{"compound": "Sc6IrAl3", "space_group": "P21/m", "method": "r2SCAN meta-GGA", "11 component of the elastic stiffness tensor in Voigt notation [GPa]": 150, "12 component of the elastic stiffness tensor in Voigt notation [GPa]": 52.9, "13 component of the elastic stiffness tensor in Voigt notation [GPa]": 35.1, "22 component of the elastic stiffness tensor in Voigt notation [GPa]": 156, "23 component of the elastic stiffness tensor in Voigt notation [GPa]": 59.0, "33 component of the elastic stiffness tensor in Voigt notation [GPa]": 150}
{"compound": "Ba5SrGa4", "space_group": "C2/m", "method": "r2SCAN meta-GGA", "11 component of the elastic stiffness tensor in Voigt notation [GPa]": 13.4, "12 component of the elastic stiffness tensor in Voigt notation [GPa]": 8.0, "13 component of the elastic stiffness tensor in Voigt notation [GPa]": 7.5, "22 component of the elastic stiffness tensor in Voigt notation [GPa]": 45.7, "23 component of the elastic stiffness tensor in Voigt notation [GPa]": 2.9, "33 component of the elastic stiffness tensor in Voigt notation [GPa]": 28.2}
{"compound": "SmCuIn", "space_group": "P-62m", "method": "r2SCAN meta-GGA", "11 component of the elastic stiffness tensor in Voigt notation [GPa]": 123, "12 component of the elastic stiffness tensor in Voigt notation [GPa]": 35.0, "13 component of the elastic stiffness tensor in Voigt notation [GPa]": 76.7, "33 component of the elastic stiffness tensor in Voigt notation [GPa]": 87.5, "44 component of the elastic stiffness tensor in Voigt notation [GPa]": 55.1}
{"compound": "Ba2AgZn6Al", "space_group": "C2/m", "method": "r2SCAN meta-GGA", "44 component of the elastic stiffness tensor in Voigt notation [GPa]": 38.5, "55 component of the elastic stiffness tensor in Voigt notation [GPa]": 22.4, "66 component of the elastic stiffness tensor in Voigt notation [GPa]": 33.4, "15 component of the elastic stiffness tensor in Voigt notation [GPa]": 7.6, "25 component of the elastic stiffness tensor in Voigt notation [GPa]": -7.8, "35 component of the elastic stiffness tensor in Voigt notation [GPa]": 13.7}
{"compound": "MgZr4Co2In4", "space_group": "P2/m", "method": "r2SCAN meta-GGA", "11 component of the elastic stiffness tensor in Voigt notation [GPa]": 148, "12 component of the elastic stiffness tensor in Voigt notation [GPa]": 55.0, "13 component of the elastic stiffness tensor in Voigt notation [GPa]": 52.7, "22 component of the elastic stiffness tensor in Voigt notation [GPa]": 142, "23 component of the elastic stiffness tensor in Voigt notation [GPa]": 70.5, "33 component of the elastic stiffness tensor in Voigt notation [GPa]": 175}
{"compound": "Mg2FeIrO6", "space_group": "R3", "method": "r²SCAN+U", "11 component of the elastic stiffness tensor in Voigt notation [GPa]": 308, "12 component of the elastic stiffness tensor in Voigt notation [GPa]": 133, "13 component of the elastic stiffness tensor in Voigt notation [GPa]": 123, "33 component of the elastic stiffness tensor in Voigt notation [GPa]": 268, "44 component of the elastic stiffness tensor in Voigt notation [GPa]": 87.5, "14 component of the elastic stiffness tensor in Voigt notation [GPa]": 5.2}
{"compound": "Mn24Co5", "space_group": "P1", "method": "r2SCAN meta-GGA", "24 component of the elastic stiffness tensor in Voigt notation [GPa]": -1.9, "25 component of the elastic stiffness tensor in Voigt notation [GPa]": 0.7, "26 component of the elastic stiffness tensor in Voigt notation [GPa]": 17.1, "34 component of the elastic stiffness tensor in Voigt notation [GPa]": 0.8, "35 component of the elastic stiffness tensor in Voigt notation [GPa]": -1.8, "36 component of the elastic stiffness tensor in Voigt notation [GPa]": -18.2}
{"compound": "PaP2", "space_group": "P4/nmm", "method": "r2SCAN meta-GGA", "11 component of the elastic stiffness tensor in Voigt notation [GPa]": 226, "12 component of the elastic stiffness tensor in Voigt notation [GPa]": 88.5, "13 component of the elastic stiffness tensor in Voigt notation [GPa]": 86.6, "33 component of the elastic stiffness tensor in Voigt notation [GPa]": 192, "44 component of the elastic stiffness tensor in Voigt notation [GPa]": 62.6, "66 component of the elastic stiffness tensor in Voigt notation [GPa]": 87.1}